Computed values

PET-OMAD-S (machine-learned potential) predicts that Ga4PSb3 (space group R3m) has a lowest optical phonon at the zone centre (negative if imaginary) of 35.80 cm⁻¹. DFT (PBEsol) gives Cd3ZnS3Te (space group R3m) a lowest optical phonon at the zone centre (negative if imaginary) of 43.63 cm⁻¹. MACE-MPA-0 (machine-learned potential) gives BaAg₂SnS₄ (space group I222) a lowest optical phonon at the zone centre (negative if imaginary) of 41.99 cm⁻¹. DFT (LDA) predicts that Cd₂ZnSeTe₂ (space group I4̄m2) (sheared by +2.4% between the [001] and [100] axes) has a lowest optical phonon at the zone centre (negative if imaginary) of 40.55 cm⁻¹. SevenNet-l3i5 (machine-learned potential) gives SrCa₂LaNi (space group P4/mmm) (-2.25% (100) biaxial strain, out-of-plane dimension fixed) a lowest optical phonon at the zone centre (negative if imaginary) of -75.61 cm⁻¹. DFT (PBEsol) gives Hf₄N (space group Pm3̄m) (-2.25% [001] uniaxial strain, lateral dimensions fixed) a lowest optical phonon at the zone centre (negative if imaginary) of 122.2 cm⁻¹. hybrid DFT (HSE06) gives Mg₆TiO₈ (space group Fm3̄m) (+2% [001] uniaxial strain, lateral dimensions fixed) a lowest optical phonon at the zone centre (negative if imaginary) of 177.8 cm⁻¹. PET-OMat-S (machine-learned potential) predicts that CuIrNiAl (space group Pmmm) has a lowest optical phonon at the zone centre (negative if imaginary) of 71.67 cm⁻¹.